Simulation summary

Formula	Space group	System	Theory	Remark	Largest host-atom relaxation distance [Å]
TiZrN	C2/m, no. 12	point defect Nᵢ⁰, 36-atom supercell	r²SCAN	-	0.130
Be₂SeTe	P4̄m2, no. 115	point defect Beᵢ⁰, 32-atom supercell	r²SCAN	-	0.069
MoWSe₃Te	Pmm2, no. 25	point defect Seᵢ⁰, 24-atom supercell	r²SCAN+rVV10	doubtful: the cells may differ in a second way, such as a distortion that only some of them made, so their differences needn't come from the stated change	1.057
kononovite (MgNaSO₄F)	-	point defect Mg_Na⁰, 32-atom supercell	r²SCAN	-	0.209
CaAu2	Imma	neutral O interstitial, 24-atom cell	GGA-PBEsol	-	1.177